cubic niobium(II) oxide (NbO) (Pm-3m) was studied in PBEsol+DMFT, where its largest lasting moment of a d shell in the paramagnet equals 0.111 μB, its largest instantaneous moment of a d shell equals 1.583 μB and its mass enhancement of the quasiparticles equals 1.127.
cubic Co8Fe4Si3Ge (Pm-3m) was studied in PBEsol+DMFT, where its largest lasting moment of a d shell in the paramagnet equals 2.537 μB and its largest instantaneous moment of a d shell equals 2.736 μB.